DFT results

HfTiCN (space group P-6m2) was studied in r2SCAN, where its cell volume equals 87.96 Å³ and its number of atoms in the cell equals 8.